First-principles data

cubic VWMoCr (F-43m, no. 216); r²SCAN (remark: metallic, and in good metals electrons carry most of the heat); Pugh's ratio B/G 1.82; P-wave velocity V_P 5.37 km s⁻¹; v_t 3.02 km s⁻¹; v_m 3.36 km s⁻¹; Debye temperature 413 K; κ_L,min 1.1 W/(m K)
cubic Na2Se(111) on cubic RuS2(100); r2SCAN+rVV10 with HSE06 band edges; valence-band offset (film minus the substrate) 0.575 eV; conduction-band offset (film minus the substrate) 1.77 eV
AgZnPO4 (I-4), (100) surface, 5.1 Å film; HSEsol; computed smallest direct gap 3.979 eV
orthorhombic KCoUSe3 (Cmcm, no. 63), at T = 300 K; r2SCAN+rVV10; phonon thermal conductivity (κ_ph) 2.2 W/(m K); isotopically pure lattice thermal conductivity 2.2 W/(m K); κ_ph with boundary scattering for 100 nm grains 1.6 W/(m K); lattice component of thermal diffusivity 1.4 mm²/s; ρc_v 1.53 MJ/(m³ K); heat-capacity-weighted relative anharmonic linewidth (% of phonon frequency) 2.0